Calculated properties

According to HSE06, Sn vacancy in AgCuZnSnSe4 in I-4 has a double donor level (+2/+1) above E_v of 0.17 eV, a double donor level (+2/+1) below E_c of 0.62 eV, a donor level (+1/0) above E_v of 0.29 eV and a donor level (+1/0) below E_c of 0.50 eV. According to r2SCAN+rVV10 with HSE06 band edges, the Sc2S3(001) (Fddd)/Sb2S3(101) (Pnma) heterojunction has a VBO (film relative to the substrate) of -0.121 eV and a CBO (film relative to the substrate) of 0.0256 eV. At the r2SCAN+rVV10 level, tetragonal In1 Sb1 Sn2 in I-42d shows a G-modulus of 21 GPa and an E of 54 GPa. At the HSE06 level, monoclinic Br3 Cl1 K1 Pd1 Tl1 in Pm shows a mean atomic volume of 34.7 Å^3/atom.